Calculated properties

La₂Ni₃P₄Pt (#115) | r²SCAN | plasma frequency 3.54 eV | square root of the mean-square Fermi velocity 4.45 ×10⁵ m/s | ρλ 18.6 ×10⁻¹⁶ Ω m² | minimum plasma energy ħω_p 2.80 eV | maximum plasma energy ħω_p 3.86 eV | ρλ along the most favorable axis 15.0 ×10⁻¹⁶ Ω m²
Sr2RhIr3Sb4 (P-4m2) | r²SCAN | plasma frequency 3.64 eV | square root of the mean-square Fermi velocity 5.15 ×10⁵ m/s | ρλ 20.4 ×10⁻¹⁶ Ω m² | minimum plasma energy ħω_p 1.49 eV | maximum plasma energy ħω_p 4.33 eV | ρλ along the most favorable axis 14.4 ×10⁻¹⁶ Ω m²
SrZr2N3 (Immm) | r²SCAN | plasma frequency 3.08 eV | square root of the mean-square Fermi velocity 3.94 ×10⁵ m/s | ρλ 23.5 ×10⁻¹⁶ Ω m² | minimum plasma energy ħω_p 2.55 eV | maximum plasma energy ħω_p 3.41 eV | ρλ along the most favorable axis 18.2 ×10⁻¹⁶ Ω m²
AgLa₄Mg (#123) | r²SCAN | plasma frequency 3.41 eV | square root of the mean-square Fermi velocity 3.93 ×10⁵ m/s | ρλ 17.8 ×10⁻¹⁶ Ω m² | minimum plasma energy ħω_p 2.86 eV | maximum plasma energy ħω_p 3.66 eV | ρλ along the most favorable axis 15.1 ×10⁻¹⁶ Ω m²
PSc₂Si (#63) | r²SCAN | plasma frequency 3.04 eV | square root of the mean-square Fermi velocity 4.67 ×10⁵ m/s | ρλ 25.8 ×10⁻¹⁶ Ω m² | minimum plasma energy ħω_p 2.42 eV | maximum plasma energy ħω_p 3.84 eV | ρλ along the most favorable axis 15.5 ×10⁻¹⁶ Ω m²
GaHfNb₂ (#63) | r²SCAN | plasma frequency 4.31 eV | square root of the mean-square Fermi velocity 4.06 ×10⁵ m/s | ρλ 11.8 ×10⁻¹⁶ Ω m² | minimum plasma energy ħω_p 3.10 eV | maximum plasma energy ħω_p 5.37 eV | ρλ along the most favorable axis 7.77 ×10⁻¹⁶ Ω m²
Cu₄InSn₃Sr₂ (#115) | r²SCAN | plasma frequency 5.35 eV | square root of the mean-square Fermi velocity 7.84 ×10⁵ m/s | ρλ 13.9 ×10⁻¹⁶ Ω m² | minimum plasma energy ħω_p 4.80 eV | maximum plasma energy ħω_p 5.61 eV | ρλ along the most favorable axis 12.5 ×10⁻¹⁶ Ω m²
Ga₂Sr₂Zn (#12) | r²SCAN | plasma frequency 2.78 eV | square root of the mean-square Fermi velocity 3.67 ×10⁵ m/s | ρλ 26.0 ×10⁻¹⁶ Ω m² | minimum plasma energy ħω_p 2.29 eV | maximum plasma energy ħω_p 3.31 eV | ρλ along the most favorable axis 18.8 ×10⁻¹⁶ Ω m²
Ga₉PdSc₂ (#123) | r²SCAN | plasma frequency 5.03 eV | square root of the mean-square Fermi velocity 7.54 ×10⁵ m/s | ρλ 15.9 ×10⁻¹⁶ Ω m² | minimum plasma energy ħω_p 4.33 eV | maximum plasma energy ħω_p 5.35 eV | ρλ along the most favorable axis 14.0 ×10⁻¹⁶ Ω m²
Au₈Ni₂Zn (#12) | r²SCAN | plasma frequency 4.97 eV | square root of the mean-square Fermi velocity 5.75 ×10⁵ m/s | ρλ 12.2 ×10⁻¹⁶ Ω m² | minimum plasma energy ħω_p 4.69 eV | maximum plasma energy ħω_p 5.32 eV | ρλ along the most favorable axis 11.0 ×10⁻¹⁶ Ω m²
La₄Pd₁₂Zn (#229) | r²SCAN | plasma frequency 3.03 eV | square root of the mean-square Fermi velocity 6.61 ×10⁵ m/s | ρλ 38.4 ×10⁻¹⁶ Ω m²
Ca₂PtY (#99) | r²SCAN | plasma frequency 3.60 eV | square root of the mean-square Fermi velocity 5.02 ×10⁵ m/s | ρλ 20.6 ×10⁻¹⁶ Ω m² | minimum plasma energy ħω_p 3.48 eV | maximum plasma energy ħω_p 3.83 eV | ρλ along the most favorable axis 20.5 ×10⁻¹⁶ Ω m²
Ag5Zn4Sn (P4/mmm) | r²SCAN | plasma frequency 7.55 eV | square root of the mean-square Fermi velocity 12.0 ×10⁵ m/s | ρλ 10.8 ×10⁻¹⁶ Ω m² | minimum plasma energy ħω_p 6.77 eV | maximum plasma energy ħω_p 7.91 eV | ρλ along the most favorable axis 9.79 ×10⁻¹⁶ Ω m²
Cs2SrInSb2 (Ibam) | r2SCAN+rVV10 | plasma frequency 1.74 eV | square root of the mean-square Fermi velocity 4.23 ×10⁵ m/s | ρλ 69.8 ×10⁻¹⁶ Ω m² | minimum plasma energy ħω_p 0.60 eV | maximum plasma energy ħω_p 2.55 eV | ρλ along the most favorable axis 33.4 ×10⁻¹⁶ Ω m²
ZrPd7Sb2 (I4/mmm) | r²SCAN | plasma frequency 2.93 eV | square root of the mean-square Fermi velocity 4.24 ×10⁵ m/s | ρλ 29.7 ×10⁻¹⁶ Ω m² | minimum plasma energy ħω_p 2.51 eV | maximum plasma energy ħω_p 3.12 eV | ρλ along the most favorable axis 26.2 ×10⁻¹⁶ Ω m²
LaPd2Sn2 (I4/mmm) | r²SCAN | plasma frequency 5.09 eV | square root of the mean-square Fermi velocity 6.62 ×10⁵ m/s | ρλ 13.6 ×10⁻¹⁶ Ω m² | minimum plasma energy ħω_p 4.66 eV | maximum plasma energy ħω_p 5.85 eV | ρλ along the most favorable axis 10.5 ×10⁻¹⁶ Ω m²